Q: What does DFT (r2SCAN) give for FeAs2 [Pnnm]?
A: The Fe 3d orbital occupancy per atom is 7.0, the mean energy of the filled iron 3d states measured from the valence band edge is -1.36 eV, the As 4s orbital occupancy per atom is 1.7, the mean energy of the filled arsenic 4s states measured from the valence band edge is -10.79 eV, the As 4p orbital occupancy per atom is 3.4 and the mean energy of the filled arsenic 4p states measured from the valence band edge is -3.42 eV.

Task: estimate the DFT (r2SCAN) result for LiTaSe3 [C2].
Answer: principal EFG component V<sub>zz</sub> at the Ta site -9.48 ×10²¹ V/m², (V<sub>xx</sub> − V<sub>yy</sub>)/V<sub>zz</sub> at the Ta site 0.79, Ta quadrupolar coupling constant C<sub>Q</sub> (absolute value) 727 MHz and highest nuclear quadrupole resonance frequency of tantalum 145 MHz

Task: estimate the HSE06+BSE result for RbO<sub>2</sub>Cl [Cmcm] (keeping the CsO<sub>2</sub>Cl lattice).
Answer: E<sub>B</sub> of the lowest-lying direct exciton 3.634 eV and energy of the first bright exciton 3.401 eV

Task: estimate the DFT (r2SCAN) result for Ag2HgAsP [Cmc21].
Answer: V/N 23.6 Å3/atom

Task: estimate the r2SCAN+D3(BJ)-ATM result for Mg2Zn2OTe3 [Cm] (remark: doubtful: it includes the strain energy of another functional's geometry).
Answer: ΔH<sub>f</sub> -0.97 eV atom⁻¹

Task: estimate the r2SCAN+rVV10 result for RbNa2SbBr6 [R3].
Answer: ΔH<sub>f</sub> -1.36 eV atom⁻¹

Task: estimate the DFT (r2SCAN) result for Li<sub>6</sub>Zn<sub>3</sub>B<sub>4</sub>O<sub>12</sub> [P-1].
Answer: Zn 3d orbital occupancy per atom 9.9, mean energy of the filled zinc 3d states measured from the valence band edge -4.22 eV, B 2p orbital occupancy per atom 1.0, mean energy of the filled boron 2p states measured from the valence band edge -4.47 eV, O 2p orbital occupancy per atom 5.2 and mean energy of the filled oxygen 2p states measured from the valence band edge -2.85 eV

Q: What does r2SCAN with spin–orbit coupling give for CB electrons in double perovskite CaSr<sub>2</sub>TeO<sub>6</sub>?
A: The Seebeck coefficient α for a doping density of 1e+18/cm³ at 600 K is -504 μV K⁻¹, the Seebeck coefficient α for a doping density of 1e+19/cm³ at 600 K is -308 μV K⁻¹, the Seebeck coefficient α for a doping density of 1e+20/cm³ at 600 K is -135 μV K⁻¹ and the Seebeck coefficient α for a doping density of 1e+21/cm³ at 600 K is -74 μV K⁻¹.

Q: What does DFT (r2SCAN) give for IrPd3Ga4 [R3]?
A: The 450 nm reflectance is 49 %, the 550 nm reflectance is 50 %, the 633 nm reflectance is 48 % and the 650 nm reflectance is 49 %.

Task: estimate the DFT (r2SCAN) result for orthorhombic Ni<sub>3</sub>Sb.
Answer: minimum Ni–Ni interatomic distance 2.55 angstrom and distance between the nearest nickel and antimony atoms 2.58 angstrom

Task: estimate the DFT (r2SCAN) result for a (010)-oriented surface of titanium iron silicide Ti<sub>2</sub>FeSi<sub>2</sub> [C2/m] (Ti<sub>2</sub>FeSi<sub>2</sub> termination above Ti<sub>2</sub>FeSi<sub>2</sub>).
Answer: surface formation energy 2.39 J m-2

Q: What does DFT (r2SCAN) give for Pt9CuIn2 [P4/mmm]?
A: The real part ε<sub>1</sub> of the complex permittivity for 633 nm light is -10 and the imaginary part of the dielectric function at 633 nm is 30.